Computed values

In experiments on Ag2GeS4Zn (tetragonal), the density is 4.6799 g/cm³ (calculated from X-ray lattice parameters). In experiments on Ag2GeS4Zn (tetragonal, I-42m), the band gap is 2.5 eV. We ran HSE06 hybrid DFT on kesterite Ag₂GeS₄Zn [#82] and found that its calculated lowest direct bandgap is 2.17 eV, its density is 4.59 g/cm³ and its decomposition energy (negative if stable) is -19 meV per atom. We ran HSE06 hybrid DFT on sodalite-type Al₆O₁₂SeSr₄ and found that its calculated lowest direct bandgap is 4.12 eV and its calculated band gap in the presence of spin-orbit coupling is 4.03 eV. When H₄I₅Np [#1] is calculated with r2SCAN+rVV10, the calculated lowest direct bandgap is 0.80 eV and the calculated band gap in the presence of spin-orbit coupling is 0.59 eV. When Ba₃Se₇Th [#44] is calculated with HSE06 hybrid DFT, the calculated lowest direct bandgap is 1.78 eV, the calculated band gap in the presence of spin-orbit coupling is 1.72 eV and the calculated min. direct gap (incl. SOC) is 1.74 eV. We ran r2SCAN+U on MoNpO₄ [#65] and found that its calculated lowest direct bandgap is 0.59 eV and its calculated band gap in the presence of spin-orbit coupling is 0.62 eV. When GaH₃Na [#14] is calculated with HSE06 hybrid DFT, the calculated lowest direct bandgap is 4.63 eV and the calculated band gap in the presence of spin-orbit coupling is 4.34 eV. When CmAt3 [R-3] is calculated with HSE06 hybrid DFT, the calculated lowest direct bandgap is 3.57 eV and the calculated band gap in the presence of spin-orbit coupling is 2.23 eV. We ran HSE06 hybrid DFT on C17H15BrO3 [P-1] and found that its calculated lowest direct bandgap is 2.57 eV and its calculated band gap in the presence of spin-orbit coupling is 2.55 eV. We ran HSE06 hybrid DFT on CsFeO₅Pa [#15] and found that its calculated lowest direct bandgap is 1.69 eV and its calculated band gap in the presence of spin-orbit coupling is 1.52 eV. We ran HSE06 hybrid DFT on CsF₅Hg₂ [#71] and found that its calculated lowest direct bandgap is 3.74 eV, its calculated band gap in the presence of spin-orbit coupling is 3.11 eV and its calculated min. direct gap (incl. SOC) is 3.57 eV. We ran HSE06 hybrid DFT on Na₂Se₃Ti [#11] and found that its calculated lowest direct bandgap is 1.48 eV and its calculated band gap in the presence of spin-orbit coupling is 1.33 eV. When Ba₂O₅Se [#107] is calculated with HSE06 hybrid DFT, the calculated lowest direct bandgap is 3.86 eV.